Pb2BiTaO6 [P4/mmm] | BLYP | unit-cell volume 164.7 Å³ | number of atoms in the cell 10
Na4Pt3RhO8 [C2/m] | r²SCAN | conventional cell volume (Z = 2) 388.2 Å³
silica (SiO2) [P1, no. 1] | PBEsol | cell volume V 207.1 Å³ | number of formula units Z 4 | volume per atom 17.26 Å³
Fr2BaSrF6 [Fm-3m] | OFR2 | unit cell volume 928.4 Å³ | number of formula units Z 4
ScNbNi2 [Pm] | PBE | unit cell volume (Z = 1) 61.47 Å³ | volume per atom 15.37 Å³
Hf3ZrSi4 [Cmc2_1, no. 36] | r²SCAN | unit cell volume 546.3 Å³ | number of formula units Z 4 | volume per atom 17.07 Å³
Ga2PdHf [P4/mmm, no. 123] | rev-vdW-DF2 | conventional cell volume 65.93 Å³ | number of atoms in the cell 4
SiC3O8 [C2] | LDA | cell volume V 199.1 Å³ | number of formula units Z 2 | volume per atom 8.296 Å³
ZrCs2F4I2 [P4/mmm, no. 123] | r²SCAN | unit cell volume (Z = 1) 246.5 Å³
ZnAuNi2 [P4/mmm, no. 123] | LDA | cell volume V 48.97 Å³ | number of formula units Z 1
HgBa2S2Br2 [C2/m, no. 12] | r²SCAN | cell volume 529.8 Å³ | number of atoms in the cell 14
Ta4BC [P4/mbm, no. 127] | r²SCAN | cell volume (Z = 4) 317.9 Å³
SnSi2Ge3 [P3m1, no. 156] | GFN1-xTB (tight binding) | cell volume 148.3 Å³ | number of atoms in the cell 6
Ti2ZrHf3N6 [P-1, no. 2] | r²SCAN | cell volume 132.6 Å³ | number of formula units Z 1 | volume per atom 11.05 Å³
Ca3CTe [Pm-3m, no. 221] | r²SCAN | unit-cell volume (Z = 1) 125.8 Å³
Ga2PSb [P3m1, no. 156] | PET-OMAD-S (machine-learned potential) | unit cell volume (4 atoms) 96.25 Å³
Si5C4Ge [I-4] | r²SCAN | unit cell volume 240.8 Å³ | number of formula units Z 2
Ti9CsB12Sb6 [P-31m, no. 162] | r²SCAN | cell volume V (Z = 1) 443.2 Å³
InBa2 [I4/mcm, no. 140] | LDA | unit cell volume 522.1 Å³ | number of atoms in the cell 12 | volume per atom 43.51 Å³
SnGe2O6 [C2, no. 5] | rigid-ion Morse (force field) | unit-cell volume (Z = 2) 326.4 Å³
In3AuRh4 [P4/mmm, no. 123] | r²SCAN | volume of the conventional unit cell 129.8 Å³ | number of formula units Z 1 | volume per atom 16.23 Å³
YAl2Ge2 [P-3m1] | PBE | unit cell volume (5 atoms) 105.7 Å³
Sr2CrPuO6 [P-1] | r²SCAN+U | unit cell volume 133.5 Å³ | number of atoms in the cell 10
Ga6Cu6Hf [Immm, no. 71] | r²SCAN | volume of the conventional unit cell 359.3 Å³ | number of atoms in the cell 26